{"formula": "chalcopyrite silver indium sulfide", "xc": "r2SCAN + spin-orbit coupling", "remark": "The undoped crystal's own electrons and holes change the coefficient by 10 μV/K or more up to 10¹⁸ per cm³ at 900 K, and the second set's often at heavier doping and lower temperature too. Those values hang on the gap, and on giving electrons and holes the same relaxation time. r2SCAN usually makes a gap too narrow. HSE06 gives these bands a gap of 1.48 eV", "a-axis Seebeck coefficient αa (undoped, T = 600 K) [μV K⁻¹]": -524, "a-axis Seebeck coefficient αa (undoped, T = 900 K) [μV K⁻¹]": -353, "thermoelectric power of the undoped crystal parallel to the c axis at 600 K [μV K⁻¹]": -499, "thermoelectric power of the undoped crystal parallel to the c axis at 900 K [μV K⁻¹]": -351}
{"formula": "Rb₂LiMnCl₆", "sg": "P3̄m1", "xc": "r2SCAN+U+rVV10", "magnetization [T]": 0.19}
{"formula": "Cu₂In₃", "sg": "P3̄m1", "xc": "r2SCAN, from the Fermi surface", "directionally averaged Drude plasma energy [eV]": 7.59}
{"formula": "SrMgGa3", "sg": "I-4m2", "case": "(001) surface, ending in half a plane of Sr over Ga", "xc": "r2SCAN", "E_surf [J m⁻²]": 1.05}
{"formula": "Ac₂Cu₂O₅", "sg": "C2/m", "xc": "r2SCAN+U", "energy above the convex hull [meV/atom]": 44, "density [g/cc]": 7.95, "ΔEf with SOC [eV/atom]": -2.393}
{"formula": "Nb3NiN", "sg": "Cmcm", "xc": "r2SCAN", "N_4d(EF) of Nb in states/(eV·Nb atom)": 1.23, "N_3d(EF) of Ni in states/(eV·Ni atom)": 1.11, "N_2p(EF) of N in states/(eV·N atom)": 0.093}
{"formula": "Ba₂UN₃", "sg": "Cmme", "xc": "r2SCAN", "shortest U–N bond length [Å]": 1.97, "shortest Ba–N bond length [Å]": 2.80}
{"formula": "Y₄GeS₃", "sg": "R3̄m", "xc": "r2SCAN", "shear modulus μ [GPa]": 53, "modulus of elasticity [GPa]": 131}
{"formula": "ZnPt₃O₆", "sg": "Cmmm", "case": "at 300 K", "xc": "r2SCAN", "lattice thermal conductivity κL in the a direction [W/(m K)]": 22, "κL,b [W/(m K)]": 16, "lattice thermal conductivity along the c axis [W/(m K)]": 27}
{"formula": "R-3m GeSb2Te4(0001) on P63/mmc CuAlO2(10-10)", "xc": "r2SCAN+rVV10 with HSE06 band edges", "VBM of GeSb₂Te₄ relative to CuAlO₂ [eV]": 1.46}
{"formula": "(0001)-oriented SrSn₃ surface", "sg": "R3̄m", "case": "top layer Sr, then 3 Sn", "xc": "r2SCAN", "E_vac − EF [eV]": 3.48}
{"formula": "Ce4Tm11S22", "sg": "C2/m", "case": "(001) surface, ending in half a plane of S over S and S and, on the other side, ending in half a plane of S over S and 2 S", "xc": "r2SCAN", "average surface formation energy [J m⁻²]": 0.78, "directionally averaged mean tensile surface stress f [N/m]": 1.4}
{"formula": "CaSb2S4", "sg": "C2", "xc": "r2SCAN + spin-orbit coupling", "valence-band spin splitting [meV]": 0.00, "valence-band spin-splitting strength αv [eV Å]": 0.12, "magnitude of the conduction-band spin splitting [meV]": 6, "SOC-induced spin-splitting parameter α (conduction band) [eV Å]": 0.11}
{"formula": "RbAuBr₄ (rubidium tetrabromoaurate)", "sg": "P2₁/c", "case": "fluorine dopant on a bromine site, site 4e at 0.11 0.01 0.38, in equilibrium with the phases into which the crystal would decompose", "xc": "r2SCAN+rVV10 with HSE06 band edges", "defect formation energy at mid-gap [eV]": 0.20}
{"formula": "C16H13BF2O3", "sg": "P-1", "xc": "r2SCAN+rVV10", "volume per atom [Å³ per atom]": 9.2}
{"formula": "LaMnN₂", "sg": "Pmmn", "xc": "r2SCAN", "La root mean square displacement (1D RMSD) at 0 K [Å]": 0.032, "Mn root mean square displacement (1D RMSD) at 0 K [Å]": 0.039, "N root mean square displacement (1D RMSD) at 0 K [Å]": 0.058}
{"formula": "hexagonal LaGa₂(101̄2)/tetragonal BaNb₇O₉(001) interface", "xc": "r2SCAN+rVV10", "work per unit area to separate the interface into two free surfaces [J m⁻²]": 2.03, "shortest film–substrate distance [Å]": 2.47, "contact potential [eV]": -0.341}
{"formula": "amorphous (In₂O₃)₀.₄₂₉(ZnO)₀.₃₅₇(WO₃)₀.₂₁₄", "xc": "r2SCAN with HSE06's shift", "remark": "a learned potential made the glass", "computed optical band gap (Tauc) [eV]": 2.948, "n(633 nm)": 2.110}
{"formula": "Rb₃Ce(PO₄)₂", "sg": "P3̄m1", "xc": "r2SCAN+U", "magnetic moment [Bohr magnetons per atom]": 0.07}
{"formula": "NaLaTi₃Bi₅", "sg": "C2/m", "xc": "r2SCAN+rVV10", "weighted surface energy of the Wulff shape [J m⁻²]": 0.51, "relative area of the most exposed facet family in the Wulff construction [%]": 60, "flatness of the equilibrium crystal habit": 2.77, "elongation of the equilibrium crystal habit": 1.06, "sphericity Ψ of the equilibrium particle shape": 0.75, "formation energy of a 5-nanometer particle [eV/atom]": -0.383}
{"formula": "Cu₂CdSiSe₃S", "sg": "Cm", "xc": "r2SCAN", "highest polar longitudinal optical phonon frequency [cm-1]": 481}
{"formula": "BaYAuSe₃", "sg": "Cmcm", "xc": "HSE06 + spin-orbit coupling", "undoped thermopower at 900 K with ∇T along b [μV K⁻¹]": -196, "thermoelectric power of the undoped crystal parallel to the c axis at 900 K [μV K⁻¹]": 429}
{"formula": "ZnGe₂VO₆", "sg": "P2₁/c", "xc": "r2SCAN+U", "computed Eg (direct) [eV]": 0.20}
{"formula": "BaGd₂Si₃O₁₀", "sg": "P2₁/m", "xc": "r2SCAN+U, at the ground state's structure", "estimated EC − E_5d(Ce³⁺) [eV]": 0.61}
{"formula": "CsYCrCl₆", "sg": "C2", "xc": "HSE06", "computed Eg (direct) [eV]": 3.44}
{"formula": "Hg₂CdTe₃", "sg": "Cc", "case": "tellurium vacancy, site 4a at 0.37 0.42 0.12", "xc": "r2SCAN+rVV10 with HSE06 band edges", "remark": "further charges may be stable", "E(0/+2) - E_VBM [eV]": 0.29, "E_CBM - E(0/+2) [eV]": 0.19}
{"formula": "LiTlTe", "sg": "P4/nmm", "case": "(001) surface", "xc": "r2SCAN+rVV10", "surface ionization energy [eV]": 4.20}
{"formula": "Hf₂ZrPtAu₂Al₃", "sg": "Amm2", "xc": "r2SCAN", "interband ε2 averaged over 800–2500 nm": 31}
{"formula": "(1 1 0)-oriented Ta₄NbMo₅ surface", "sg": "P4/mmm", "case": "9.0 Å film", "xc": "PBEsol", "E_surf [J m⁻²]": 2.94}
{"formula": "Rb2Ag2HfS4", "sg": "C222", "xc": "PBEsol", "lowest zone-center optical phonon frequency (negative if imaginary) [cm-1]": 29.12, "average high-frequency dielectric constant": 4.732, "zero-frequency electronic refractive index (directional average)": 2.175}
{"formula": "AlTi₃N₂", "sg": "P6₃/mmc", "xc": "r2SCAN", "ωp [eV]": 2.69, "rms electron group velocity at EF [×10⁵ m/s]": 2.59, "electrical resistivity times electron MFP [×10⁻¹⁶ Ω m²]": 19.0, "minimum plasma energy ħω_p [eV]": 2.34, "largest principal plasma frequency [eV]": 2.85, "resistivity scaling figure of merit ρλ for the best axis [×10⁻¹⁶ Ω m²]": 15.9}
{"formula": "TlAgZrSeS₂", "sg": "P2₁/m", "xc": "HSE06", "computed Eg (direct) [eV]": 1.36, "computed band gap with SOC [eV]": 1.28, "computed minimum direct band gap with spin-orbit coupling [eV]": 1.35}